Simulation summary

According to r²SCAN+SOC, O3Y2 [R3m] has a volume of the conventional unit cell (hexagonal axes, Z = 3) of 227.7 Å³ and a volume per atom of 15.18 Å³.
According to r2SCAN, CeRu2Si2 [I4/mmm] has a volume of the conventional unit cell of 171.6 Å³ and a number of formula units Z of 2.